Compound	Symmetry	System	Functional	Result
Mg3MoN4	Pmn2_1, no. 31	Mo 3d5/2 XPS peak	HSE06 hybrid DFT	BE relative to the VBM 227.52 eV
Al6Ge5	R-3c, no. 167	Al 2p XPS peak, reference: aluminium, in space group 225	r2SCAN meta-GGA	BE relative to the VBM 72.85 eV; XPS binding energy shift 0.15 eV; initial-state contribution to the core-level shift -0.04 eV; final-state contribution to the CLS 0.19 eV
NiMnF6	R-3, no. 148	Mn 2p3/2 XPS peak	r²SCAN+U	BE relative to the VBM 643.85 eV
Sb8Se9S3	P-1, no. 2	Sb 3d5/2 XPS peak	HSE06 hybrid DFT	BE relative to the VBM 525.78 eV
M2-phase vanadium dioxide	-	O 1s XPS peak	r²SCAN+U	BE relative to the VBM 528.71 eV
CaV4O9	P4/n, no. 85	Ca 2p3/2 XPS peak	r²SCAN+U	BE relative to the VBM 347.48 eV
K2NiF4-type Ca2GeO4	I4/mmm	Ge 3d5/2 core level	HSE06 hybrid DFT	BE relative to the VBM 28.54 eV
copper zinc silicon sulfide (Cu2ZnSiS4)	Pc, no. 7	Si 2p3/2 XPS peak	HSE06 hybrid DFT	BE relative to the VBM 100.56 eV